Calculated properties

Within HSE06, tetragonal NaBaAgS2 (I-4m2, no. 119) is found to have a unit cell volume (10 atoms) of 235.3 Å³ and a volume per atom of 23.53 Å³. Within optB88-vdW, SnZr2MoS8 (P3m1) is found to have a cell volume V (12 atoms) of 261.8 Å³. Within r²SCAN, rhombohedral Sn4CdSe2Te3 (R3m, no. 160) is found to have a cell volume V (hexagonal axes) of 885.8 Å³ and a number of formula units Z of 3. Within r²SCAN, tetragonal RuRh4Pt4 (I4/mmm, no. 139) is found to have a unit-cell volume of 259.6 Å³, a number of atoms in the cell of 18 and a volume per atom of 14.42 Å³. Within HSE06, cubic Y3ScAl4 (Im-3m, no. 229) is found to have a unit cell volume (16 atoms) of 355.2 Å³. Within PBE, rhombohedral Al4HfZrC5 (R3m, no. 160) is found to have a cell volume V (hexagonal axes, 33 atoms) of 396.8 Å³ and a volume per atom of 12.03 Å³. monoclinic Ti2VN3 (C2/m, no. 12) was studied in r²SCAN, where its cell volume (Z = 4) equals 224.4 Å³. tetragonal SnSi5 (I-4m2, no. 119) was studied in GFN1-xTB (tight binding), where its unit-cell volume equals 280.7 Å³ and its number of atoms in the cell equals 12. orthorhombic CaZn10Al2 (Fmmm, no. 69) was studied in r²SCAN, where its cell volume (52 atoms) equals 818.5 Å³ and its volume per atom equals 15.74 Å³. cubic AuAlGa (F-43m, no. 216) was studied in PBEsol, where its volume of the unit cell (12 atoms) equals 217.8 Å³. Within GAM, tetragonal Cs2ZnSnSe4 (I-42m, no. 121) is found to have a volume of the conventional unit cell (Z = 2) of 574.2 Å³ and a volume per atom of 35.89 Å³. cubic MnNi15 (Pm-3m, no. 221) was studied in PBEsol, where its volume of the unit cell equals 168.7 Å³, its number of atoms in the cell equals 16 and its volume per atom equals 10.55 Å³. tetragonal Sr2TiPtO6 (I4/m, no. 87) was studied in PBEsol, where its volume of the unit cell (20 atoms) equals 239.5 Å³. Within MACE-MPA-0+D3(BJ) (machine-learned potential), orthorhombic BaPbZr2O6 (Amm2, no. 38) is found to have a cell volume V (20 atoms) of 301.3 Å³. hexagonal Ca2In (P-62m, no. 189) was studied in r²SCAN, where its unit cell volume (Z = 3) equals 296.9 Å³. Within PBEsol, tetragonal Nb5W4Co (P4/mmm, no. 123) is found to have a unit cell volume (10 atoms) of 159.9 Å³.